Al2Te2Se (Cc) was studied in r2SCAN+rVV10, where its unit cell volume equals 597.8 Å³ and its number of formula units Z equals 4.
trigonal Cu₂PbSnS₅ (P3m1) was studied in rev-vdW-DF2, where its unit cell volume equals 174.8 Å³ and its number of atoms in the cell equals 9.